Calculations on TaRu₃ (P6̄m2) with the RPA on a reaction (on r2SCAN's orbitals, with some energies from r2SCAN) (remark: from its rivals) yield a RPA energy released on N₂ uptake of 2.73 eV per molecule.
With PET-OMAD-S (machine-learned potential), we obtain for Cd₃SeTe₂ (Immm) a ΔEf of -0.3 eV atom⁻¹.
Calculations on W₃Mo₅ (P4mm) with PBEsol (remark: without LO-TO splitting) yield a highest-frequency Γ mode without LO–TO splitting of 250 1/cm.
Calculations on K₂Pb₃(CO₃)₃F₂ (P6₃/mmc) with r2SCAN+rVV10 yield an electron effective mass in the ab plane of 0.89 mₑ and an electron effective mass along c of 0.37 mₑ.
With r2SCAN, we obtain for Li₂HgGeF₈ (C2/m) a ΔEf of -2.6 eV atom⁻¹.
With r2SCAN, we obtain for ZnBe2Se3 (Cc) a computed smallest direct gap of 3.40 eV.
With r2SCAN+rVV10, we obtain for CaAg₂Bi₂ (Cmcm) a nearest-neighbour spacing d(Ag–Ag) of 2.83 Å, a minimum silver–bismuth bond distance d_min of 2.92 Å, a nearest-neighbour spacing d(Bi–Bi) of 3.24 Å and a minimum calcium–bismuth bond distance d_min of 3.31 Å.
Calculations on Th3P4-type Pa₃As₄ with r2SCAN yield a protactinium 6d density of states at the Fermi energy per eV per protactinium atom of 0.38, a protactinium 5f density of states at the Fermi energy per eV per protactinium atom of 2.58, an arsenic 4s density of states at the Fermi energy per eV per arsenic atom of 0.002 and an arsenic 4p density of states at the Fermi energy per eV per arsenic atom of 0.038.
With r2SCAN, we obtain for the (310) Sc₅Se₂ surface (C2/c) a surface formation energy of 1.0 J m⁻².
Calculations on Bi₃O₅ (C2/m) with r2SCAN yield a minimum bismuth–oxygen bond distance d_min of 2.11 Å.
With r2SCAN, we obtain for ZrTi₃Sb₂As₂ (P3m1) a zirconium 4d density of states at the Fermi energy per eV per zirconium atom of 0.51, a titanium 3d density of states at the Fermi energy per eV per titanium atom of 0.77, an antimony 5s density of states at the Fermi energy per eV per antimony atom of 0.005, an antimony 5p density of states at the Fermi energy per eV per antimony atom of 0.043, an arsenic 4s density of states at the Fermi energy per eV per arsenic atom of 0.001 and an arsenic 4p density of states at the Fermi energy per eV per arsenic atom of 0.025.
Calculations on CaLaZn₂ (Fm3̄m) with r2SCAN yield an ωp of 4.62 eV, a square root of the mean-square Fermi velocity of 5.39 ×10⁵ m/s and a ρ0λ product of 13.3 ×10⁻¹⁶ Ω m².